Computed values

DFT-r2SCAN gives InMg₃Sn₂ (Cmmm, no. 65) a plasma frequency ω_p of 8.64 eV, a √⟨v_F²⟩ of 13.3 ×10⁵ m/s, an interconnect figure of merit ρλ of 9.15 ×10⁻¹⁶ Ω m², a min. plasma freq. of 7.66 eV, a maximum plasma energy ħω_p of 9.21 eV and a best-axis ρλ of 8.27 ×10⁻¹⁶ Ω m².
DFT-r2SCAN predicts that AuCu₂Y₂ (P4/mbm, no. 127) has a plasma frequency ω_p of 4.33 eV, a √⟨v_F²⟩ of 4.32 ×10⁵ m/s, an interconnect figure of merit ρλ of 12.9 ×10⁻¹⁶ Ω m², a min. plasma freq. of 4.15 eV, a maximum plasma energy ħω_p of 4.69 eV and a best-axis ρλ of 10.3 ×10⁻¹⁶ Ω m².
DFT-r2SCAN predicts that Mg₂O₆RuZn (R3, no. 146) has a plasma frequency ω_p of 0.76 eV, a √⟨v_F²⟩ of 0.91 ×10⁵ m/s, an interconnect figure of merit ρλ of 82.4 ×10⁻¹⁶ Ω m², a min. plasma freq. of 0.75 eV, a maximum plasma energy ħω_p of 0.78 eV and a best-axis ρλ of 80.6 ×10⁻¹⁶ Ω m².
DFT-r2SCAN gives N₈Sc₃Ta₃Ti (R3̄m, no. 166) a plasma frequency ω_p of 4.77 eV, a √⟨v_F²⟩ of 6.57 ×10⁵ m/s, an interconnect figure of merit ρλ of 15.2 ×10⁻¹⁶ Ω m², a min. plasma freq. of 3.98 eV, a maximum plasma energy ħω_p of 5.12 eV and a best-axis ρλ of 13.3 ×10⁻¹⁶ Ω m².
DFT-r2SCAN gives Ga₇In₆ (R3̄m, no. 166) a plasma frequency ω_p of 8.54 eV, a √⟨v_F²⟩ of 12.1 ×10⁵ m/s, an interconnect figure of merit ρλ of 8.47 ×10⁻¹⁶ Ω m², a min. plasma freq. of 7.98 eV, a maximum plasma energy ħω_p of 8.81 eV and a best-axis ρλ of 8.05 ×10⁻¹⁶ Ω m².
DFT-r2SCAN gives Ti4AgGaC2 (P63/mmc) a plasma frequency ω_p of 3.14 eV, a √⟨v_F²⟩ of 3.30 ×10⁵ m/s, an interconnect figure of merit ρλ of 18.6 ×10⁻¹⁶ Ω m², a min. plasma freq. of 1.55 eV, a maximum plasma energy ħω_p of 3.68 eV and a best-axis ρλ of 13.9 ×10⁻¹⁶ Ω m².
DFT-r2SCAN gives Y3GeO2 (Immm) a plasma frequency ω_p of 4.05 eV, a √⟨v_F²⟩ of 5.44 ×10⁵ m/s, an interconnect figure of merit ρλ of 18.0 ×10⁻¹⁶ Ω m², a min. plasma freq. of 3.32 eV, a maximum plasma energy ħω_p of 4.43 eV and a best-axis ρλ of 14.8 ×10⁻¹⁶ Ω m².
DFT-r2SCAN gives Au₁₀BaBi (Pmmm, no. 47) a plasma frequency ω_p of 3.86 eV, a √⟨v_F²⟩ of 6.23 ×10⁵ m/s, an interconnect figure of merit ρλ of 22.1 ×10⁻¹⁶ Ω m², a min. plasma freq. of 3.39 eV, a maximum plasma energy ħω_p of 4.65 eV and a best-axis ρλ of 16.0 ×10⁻¹⁶ Ω m².
DFT-r2SCAN predicts that Mo₄Nb₂W₃ (P3̄m1, no. 164) has a plasma frequency ω_p of 6.24 eV, a √⟨v_F²⟩ of 7.35 ×10⁵ m/s, an interconnect figure of merit ρλ of 9.96 ×10⁻¹⁶ Ω m², a min. plasma freq. of 6.13 eV, a maximum plasma energy ħω_p of 6.29 eV and a best-axis ρλ of 9.87 ×10⁻¹⁶ Ω m².
DFT-r2SCAN predicts that As₃Ni₂Zr₂ (C2/m, no. 12) has a plasma frequency ω_p of 2.40 eV, a √⟨v_F²⟩ of 2.90 ×10⁵ m/s, an interconnect figure of merit ρλ of 27.0 ×10⁻¹⁶ Ω m², a min. plasma freq. of 2.16 eV, a maximum plasma energy ħω_p of 2.54 eV and a best-axis ρλ of 25.5 ×10⁻¹⁶ Ω m².
DFT-r2SCAN gives BaNb₄O₆ (P4/mmm, no. 123) a plasma frequency ω_p of 3.25 eV, a √⟨v_F²⟩ of 5.10 ×10⁵ m/s, an interconnect figure of merit ρλ of 24.5 ×10⁻¹⁶ Ω m², a min. plasma freq. of 2.92 eV, a maximum plasma energy ħω_p of 3.40 eV and a best-axis ρλ of 23.7 ×10⁻¹⁶ Ω m².
r2SCAN+rVV10 predicts that Se₆Sr₅Y (C2/m, no. 12) has a plasma frequency ω_p of 2.59 eV, a √⟨v_F²⟩ of 5.82 ×10⁵ m/s, an interconnect figure of merit ρλ of 43.5 ×10⁻¹⁶ Ω m², a min. plasma freq. of 2.43 eV, a maximum plasma energy ħω_p of 2.83 eV and a best-axis ρλ of 37.4 ×10⁻¹⁶ Ω m².
DFT-r2SCAN predicts that Ru₂Si₂TaZr (Pm, no. 6) has a plasma frequency ω_p of 3.21 eV, a √⟨v_F²⟩ of 3.63 ×10⁵ m/s, an interconnect figure of merit ρλ of 19.2 ×10⁻¹⁶ Ω m², a min. plasma freq. of 1.64 eV, a maximum plasma energy ħω_p of 5.02 eV and a best-axis ρλ of 8.66 ×10⁻¹⁶ Ω m².
DFT-r2SCAN predicts that HfSnTi₄ (P6/mmm, no. 191) has a plasma frequency ω_p of 1.62 eV, a √⟨v_F²⟩ of 2.52 ×10⁵ m/s, an interconnect figure of merit ρλ of 50.2 ×10⁻¹⁶ Ω m², a min. plasma freq. of 1.49 eV, a maximum plasma energy ħω_p of 1.68 eV and a best-axis ρλ of 47.7 ×10⁻¹⁶ Ω m².
DFT-r2SCAN gives AuGa₂Mg₂ (C2/m, no. 12) a plasma frequency ω_p of 5.92 eV, a √⟨v_F²⟩ of 9.40 ×10⁵ m/s, an interconnect figure of merit ρλ of 14.2 ×10⁻¹⁶ Ω m², a min. plasma freq. of 4.77 eV, a maximum plasma energy ħω_p of 7.32 eV and a best-axis ρλ of 10.1 ×10⁻¹⁶ Ω m².
DFT-r2SCAN gives BCePt₃ (P4mm, no. 99) a plasma frequency ω_p of 3.04 eV, a √⟨v_F²⟩ of 3.45 ×10⁵ m/s, an interconnect figure of merit ρλ of 25.7 ×10⁻¹⁶ Ω m², a min. plasma freq. of 2.78 eV, a maximum plasma energy ħω_p of 3.49 eV and a best-axis ρλ of 17.8 ×10⁻¹⁶ Ω m².
DFT-r2SCAN predicts that LaMnSi (P4/nmm, no. 129) has a plasma frequency ω_p of 1.17 eV, a √⟨v_F²⟩ of 1.96 ×10⁵ m/s, an interconnect figure of merit ρλ of 78.3 ×10⁻¹⁶ Ω m², a min. plasma freq. of 1.03 eV, a maximum plasma energy ħω_p of 1.24 eV and a best-axis ρλ of 73.5 ×10⁻¹⁶ Ω m².
DFT-r2SCAN gives Ca13Mg2 (P-1) a plasma frequency ω_p of 3.16 eV, a √⟨v_F²⟩ of 3.70 ×10⁵ m/s, an interconnect figure of merit ρλ of 19.8 ×10⁻¹⁶ Ω m², a min. plasma freq. of 2.90 eV, a maximum plasma energy ħω_p of 3.53 eV and a best-axis ρλ of 16.1 ×10⁻¹⁶ Ω m².
DFT-r2SCAN predicts that CuFeNb₆ (I4/mmm, no. 139) has a plasma frequency ω_p of 4.06 eV, a √⟨v_F²⟩ of 3.31 ×10⁵ m/s, an interconnect figure of merit ρλ of 11.2 ×10⁻¹⁶ Ω m², a min. plasma freq. of 3.31 eV, a maximum plasma energy ħω_p of 4.38 eV and a best-axis ρλ of 9.88 ×10⁻¹⁶ Ω m².
DFT-r2SCAN predicts that Ga₂GeY (P4/mmm, no. 123) has a plasma frequency ω_p of 7.58 eV, a √⟨v_F²⟩ of 10.5 ×10⁵ m/s, an interconnect figure of merit ρλ of 9.79 ×10⁻¹⁶ Ω m², a min. plasma freq. of 7.40 eV, a maximum plasma energy ħω_p of 7.92 eV and a best-axis ρλ of 9.01 ×10⁻¹⁶ Ω m².
r2SCAN+rVV10 gives AgGeSeTe (P4mm, no. 99) a plasma frequency ω_p of 4.98 eV, a √⟨v_F²⟩ of 8.01 ×10⁵ m/s, an interconnect figure of merit ρλ of 17.7 ×10⁻¹⁶ Ω m², a min. plasma freq. of 0.75 eV, a maximum plasma energy ħω_p of 6.07 eV and a best-axis ρλ of 11.9 ×10⁻¹⁶ Ω m².
DFT-r2SCAN gives Ca5Au2Ge2 (Cmce) a plasma frequency ω_p of 1.82 eV, a √⟨v_F²⟩ of 2.60 ×10⁵ m/s, an interconnect figure of merit ρλ of 41.5 ×10⁻¹⁶ Ω m², a min. plasma freq. of 1.79 eV, a maximum plasma energy ħω_p of 1.85 eV and a best-axis ρλ of 39.9 ×10⁻¹⁶ Ω m².
DFT-r2SCAN gives NiPtZr (Cmcm, no. 63) a plasma frequency ω_p of 3.73 eV, a √⟨v_F²⟩ of 3.49 ×10⁵ m/s, an interconnect figure of merit ρλ of 13.8 ×10⁻¹⁶ Ω m², a min. plasma freq. of 3.07 eV, a maximum plasma energy ħω_p of 4.05 eV and a best-axis ρλ of 12.0 ×10⁻¹⁶ Ω m².
DFT-r2SCAN predicts that La2CuZnSi2 (P-6m2) has a plasma frequency ω_p of 2.72 eV, a √⟨v_F²⟩ of 2.89 ×10⁵ m/s, an interconnect figure of merit ρλ of 22.2 ×10⁻¹⁶ Ω m², a min. plasma freq. of 1.02 eV, a maximum plasma energy ħω_p of 3.25 eV and a best-axis ρλ of 15.9 ×10⁻¹⁶ Ω m².